tetragonal TiRhSr3O7 (I4mm, no. 107) was studied in r²SCAN, where its calculated electronic band gap equals 0.0 eV.

Mg2PtCu (I-4m2) was studied in r²SCAN, where its energy width ΔE of the hyperbolic window equals 0.00 eV and its absorptive part ε2 of the interband dielectric function averaged from 800 to 2500 nm equals 17.

P63/mmc Ru(10-10) on F-43m SiC(110) was studied in r²SCAN+rVV10 (remark: this method failed a lab check: work of separation), where its work of separation per unit area equals 3.94 J/m^2.

Within r²SCAN+rVV10, BS2 (P21/c) is found to have a stiffness coefficient c11 of 27.7 GPa, a stiffness coefficient c12 of 8.1 GPa, a stiffness coefficient c13 of 5.9 GPa, a stiffness coefficient c22 of 114 GPa, a stiffness coefficient c23 of 2.2 GPa and a stiffness coefficient c33 of 20.6 GPa.

Y2Fe3Ir (P63/mmc) was studied in r²SCAN, where its calculated band gap including spin-orbit coupling equals 0.00 eV.

Within r²SCAN, Cu2PtSi (Immm) is found to have a bulk modulus K of 193 GPa.

rhombohedral Ni6W7 (R-3m, no. 166) was studied in vdW-DF-cx, where its density of states within about 0.4 eV of the Fermi energy equals 0.964 states/eV per atom.

Within GGA-PBEsol, rhombohedral HoLiO2 (R-3m, no. 166) is found to have an E_form of -2.8 eV/atom.

CB electrons in tetragonal AlIn2As3 (I-4m2, no. 119) was studied in r²SCAN + spin-orbit coupling, where its max. power factor/τ (Seebeck magnitude ≥ 100 μV/K, T = 900 K) equals 5.0 ×10¹⁰ W/(m K² s).

Within r²SCAN, MoPdPt (Pnma) is found to have an average Bader volume of Mo of 13.1 Å^3, an average Bader volume of Pd of 14.7 Å^3 and an average Bader volume of Pt of 17.1 Å^3.

orthorhombic Ag2Tl2F7 (Cmmm, no. 65) was studied in r²SCAN, where its (ρλ)_max (worst transport axis) equals 152 ×10⁻¹⁶ Ω m².

tetragonal Rh5V2Ge (P4/mmm, no. 123) was studied in r²SCAN, where its maximum magnetic moment on an individual atom equals 0.81 μ_B, its μ_0M_s equals 0.00 T, its Fermi-level spin polarization magnitude equals 0.00 % and its energy of the lowest non-ferromagnetic order relative to the ferromagnetic state equals -7 meV per magnetic atom.

Within r²SCAN, KTlSO4 (P21/m) is found to have an electric field gradient Vzz at K of -1.97 ×10²¹ V/m², a ηQ(K) of 0.20, an absolute value of the nuclear quadrupole coupling constant of potassium of 2.88 MHz, a K NQR frequency ν_NQR (highest line) of 1.45 MHz, an electric field gradient Vzz at Tl of 2.10 ×10²¹ V/m² and a ηQ(Tl) of 0.47.

Within r²SCAN, tetragonal TaInPdO6 (P42nm, no. 102) (evaluated at temperature T = 300 K) is found to have a 50% thermal conductivity accumulation frequency of 68 cm-1 and a 90% thermal conductivity accumulation frequency of 163 cm-1.

trigonal In2Ca2S5 (P-3m1, no. 164) (+1.6% equibiaxial strain in (0001), other strain components zero) was studied in r²SCAN+D3(BJ), where its calculated lowest direct band-gap energy E_dir equals 1.018 eV.

Within r²SCAN+D4, trigonal Al2Ge2Te5 (P-3m1, no. 164) is found to have a sliding energy barrier of 1.35 meV/Å² and an interlayer sliding barrier (at the harder gap if there are two) of 1.35 meV/Å².